Computed values

Task: estimate the r2SCAN meta-GGA result for K4SnSb2F14 (P-1).
Answer: static dielectric constant 7.5

Q: What does r2SCAN+U+rVV10 and PBEsol+U give for alpha-CoI2 (P-3m1)?
A: The static dielectric constant is 8.6.

Q: What does r2SCAN meta-GGA give for rhombohedral BaTiO3 (remark: doubtful: two programs disagree under PBEsol)?
A: The static dielectric constant is 38.8.
In experiments on it, the static permittivity is 500 (trigonal, 173 to 203 K, approximate, below 1e8 Hz).

Q: What does r2SCAN meta-GGA give for monoclinic Cu2InAlSe2S2 (C2)?
A: The static dielectric constant is 10.2.

Q: What does DFT (PBEsol) give for NaTlGeF6 (F-43m)?
A: The static dielectric constant is 8.2.

Task: estimate the DFT (PBEsol) result for corundum-type In2O3 ((11-20) in-plane biaxial strain of -0.75%) (remark: doubtful).
Answer: static dielectric constant 13.0

Task: estimate the r2SCAN meta-GGA result for orthorhombic Rb2PdF3Br (Amm2).
Answer: static dielectric constant 5.7

Task: estimate the r2SCAN0 result for tetragonal LiMgGaF6 (P42nm).
Answer: static dielectric constant 5.8

Q: What does r2SCAN+U, with HSE06's ε∞ give for monoclinic Sr2FeAl3O8 (P21)?
A: The static dielectric constant is 8.9.

Task: estimate the DFT (PBEsol) result for SrAl4O7 (C2/c).
Answer: static dielectric constant 8.3

Task: estimate the r2SCAN and r2SCAN+rVV10 result for orthorhombic Rb3NbS4 (Pnma).
Answer: static dielectric constant 7.3

Task: estimate the r2SCAN meta-GGA result for rhombohedral CsB2NbO6 (R-3m).
Answer: static dielectric constant 10.9